First-principles data

We ran r²SCAN on Ga2AgBa in R-3m and found that its energy above hull is 85 meV/atom, its cohesive energy is 3.00 eV/atom, its states at Fermi level is 0.67 per eV per atom, its unenhanced Sommerfeld coefficient is 6.28 mJ/(mol K²) and its density is 6.11 g/cm³.